r²SCAN+SOC run on NiRu2Pt2 [I4/mmm] finished: orbital moments (spins along c, Ni) = 0.039 μB
r²SCAN+rVV10 with HSE06 band edges run on Cs2RbGe2Br7 [C2/m], Ga on Ge's site, in equilibrium with the phases into which the crystal would decompose finished: formation energy with Fermi level in mid gap = 0.80 eV
DFT-PBEsol run on orthorhombic magnesium hafnium oxide Mg₂HfO₄ [Pbam, orthorhombic] (remark: doubtful) finished: formation energy = -3.02 eV per atom
hybrid DFT (HSE06) run on monoclinic potassium uranium chloride K₃UCl₇ [Cm, monoclinic] finished: sizes of the largest moments within atomic spheres (U) = 1.88 μB